laurite (RuS2) was studied in r²SCAN (remark: without LO-TO splitting), where its highest-frequency Γ mode without LO–TO splitting equals 430 1/cm.
Within HSE06, perovskite TiCaO3 in No. 62 (remark: without LO-TO splitting) is found to have a highest-frequency Γ mode without LO–TO splitting of 834 1/cm.